Calculated properties

double perovskite UMgBa2O6 / DFT-r2SCAN / modulus of elasticity in shear 62.3 GPa / Young modulus 158 GPa / Poisson's ratio σ 0.27 / density 7.12 g/cm³ / bulk modulus of elasticity 116 GPa / elastic anisotropy (universal index) 0.10
Nb3Ta2Zr (P4/mmm, tetragonal) / DFT-r2SCAN / modulus of elasticity in shear 38.2 GPa / Young modulus 106 GPa / Poisson's ratio σ 0.39 / density 10.8 g/cm³ / bulk modulus of elasticity 155 GPa / elastic anisotropy (universal index) 0.28